Computed values

compound	system	method	remark	result
a-Si-N-O (40 at.% N and 20 at.% O, balance Si)	lithium interstitial, site average, Fermi energy at the valence-band edge, relative to body-centred cubic lithium	r2SCAN	the same calculation in HSE06 failed its lab check in oxides; a learned potential made the glass	formation energy of the +1 charge state -2.85 eV; formation energy of the 0 charge state 0.01 eV
a-O-Al-Mg (28.6 at.% Al and 14.3 at.% Mg, balance O)	aluminum-site niobium, site-averaged, EF at the VBM, referenced to bcc Nb and fcc Al	r2SCAN	the same calculation in HSE06 failed its lab check; a learned potential made the glass	formation energy of the +2 charge state -1.65 eV; formation energy of the +1 charge state 0.66 eV; formation energy of the 0 charge state 3.79 eV; formation energy of the -1 charge state 7.67 eV